Calculated properties

Calculations on CdS2Zn (#156) (biaxially strained by +2% in the (0001) plane) with r²SCAN+D3(BJ) yield a theoretical lowest direct bandgap of 1.886 eV.
With r2SCAN meta-GGA, we obtain for VRuRhGa (P4mm) a mean net atomic charge of V from Bader analysis of 1.19 e, a mean net atomic charge of Ru from Bader analysis of -0.83 e, a mean net atomic charge of Rh from Bader analysis of -0.88 e and a mean net atomic charge of Ga from Bader analysis of 0.52 e.
Calculations on C14H10CoN8O2 (#12) with r²SCAN+rVV10 yield a m_h* along b of 26 m₀.
Calculations on Ge2PtZr2 (#127) with r2SCAN meta-GGA yield an interband contribution to ε_2 at 0.5 eV of 35, an interband contribution to ε_2 at 0.75 eV of 32, an interband contribution to ε_2 at 1 eV of 30, an interband contribution to ε_2 at 1.25 eV of 31, an interband contribution to ε_2 at 1.5 eV of 29 and an interband contribution to ε_2 at 2 eV of 18.
With r2SCAN meta-GGA, we obtain for chalcopyrite silver thioaluminate a second-order elastic constant C11 of 92.3 GPa, a second-order elastic constant C12 of 61.4 GPa, a second-order elastic constant C13 of 61.4 GPa, a second-order elastic constant C33 of 82.8 GPa, a second-order elastic constant C44 of 24.1 GPa and a second-order elastic constant C66 of 32.0 GPa.
Calculations on AlCuNiTi (#216) with DFT-LDA yield an average volume per atom of 12.3 Å3/atom.
Calculations on La2Pd9Sn4 (#164) with r2SCAN meta-GGA yield a density of states at the Fermi level of 0.51 per eV per atom.
With DFT (PBEsol), we obtain for the (001) facet of tungsten digermanide (#62) (t_film = 17.1 Å) a surface energy of 2.63 J m-2.
Calculations on Cr3SiTa2 (#194) with r2SCAN meta-GGA yield a density of states at the Fermi level of 0.31 per eV per atom.
Calculations on HfP3Rh6Si (#174) with r2SCAN meta-GGA yield a V_zz(Hf) of -3.13 ×10²¹ V/m², an asymmetry parameter η of the Hf EFG tensor of 0.00, an absolute value of the nuclear quadrupole coupling constant of hafnium of 255 MHz, a highest-frequency Hf NQR line of 54.6 MHz, a V_zz(Si) of -0.22 ×10²¹ V/m² and an asymmetry parameter η of the Si EFG tensor of 0.00.
With r2SCAN meta-GGA, we obtain for Ge4La3Mg4 (#71) a Ge 4p electron count per atom (filled states) of 3.6 and an E_F-referenced center of mass of the occupied Ge 4p partial DOS of -2.38 eV.
With r2SCAN meta-GGA, we obtain for Al4Co3Ni (#123) a ρ_calc of 6.274 g/cc, a mean nearest-neighbour distance of 2.450 Å, a length of lattice vector a of 2.819 Å, a lattice constant c of 11.44 Å and an avg. NN distance at the Ni site (14 neighbors) of 2.627 Å.
Calculations on MnTh2N3 (Immm) (double counting: following, bands: r2scan, kelvin: 600) with r²SCAN+DMFT at 600 K, paramagnetic yield a DMFT-calculated electronic gap of the paramagnet of 0.0 eV, a long-time local moment from DMFT of 1.99 μ_B and an instantaneous on-site magnetic moment m_inst (DMFT) of 2.56 μ_B.
Calculations on D023-Ga3Zr with r2SCAN meta-GGA yield a (ρλ)_max (worst transport axis) of 31.6 ×10⁻¹⁶ Ω m².
Calculations on iron incorporated on the hafnium sublattice in Hf7O16Zr (#2) (2i position, fractional coordinates 0.33, 0.59, 0.47) with r²SCAN with HSE06 band edges (remark: further charges may be stable) yield a trap depth E_c − E_t (+/0) of 4.56 eV, a trap depth E_c − E_t (0/-) of 4.44 eV, a trap level E_t − E_v (-/2-) of 3.65 eV and a trap depth E_c − E_t (-/2-) of 1.94 eV.
With r²SCAN+rVV10, we obtain for C12H19NOZn (#2) a ∂E_g/∂p of -47.5 meV/GPa, a theoretical volumetric deformation potential of the energy gap of 0.57 eV, a theoretical direct-gap volume deformation potential a_V of 0.38 eV and a hydrostatic bulk modulus of 12.0 GPa.